DFT results

ordered Cs0.5Rb1.5AgSb [No. 6] by r2SCAN+rVV10 → nearest-neighbour bond length d(Ag–Sb) 2.69 Å, nearest-neighbour bond length d(Rb–Sb) 3.70 Å, shortest Rb–Rb bond length 3.75 Å, nearest-neighbour bond length d(Cs–Rb) 3.76 Å
BaZn2O3 [No. 71] by MACE-MPA-0 (machine-learned potential) → lowest zone-center optical phonon frequency (negative if imaginary) 81.10 cm⁻¹
Sr2MgN2 [Ibam] by r2SCAN → convex hull distance ΔE_hull 70 meV atom⁻¹, cohesion energy 3.68 eV/atom, calculated density 4.43 g/cm³
Zn3BeTe4 [No. 156], interstitial hydrogen atom by r2SCAN+rVV10, against HSE06's band edges → E_C − E_D 2.17 eV, defect acceptor level above the valence band edge 0.40 eV, deepest defect energy level (above the VBM or below the CBM, whichever is closer) 0.40 eV, formation energy of H_i⁺ at the VBM 1.39 eV
BaHfV2O8 [No. 164] by optB88-vdW+U → computed E_gap 3.33 eV
RbIn2PuI6 [No. 146] by HSE06 → computed E_gap 1.87 eV
InBr2F [No. 71] by r2SCAN+rVV10 → stacking period per layer in the parent crystal 6.33 Å, shortest interlayer contact 3.86 Å
Nd2B3C2 [No. 65] by r2SCAN → calculated density 6.12 g/cm³, formation energy ΔE_cp relative to the most competing phases 17 meV atom⁻¹, density of states at the Fermi level 0.32 per eV per atom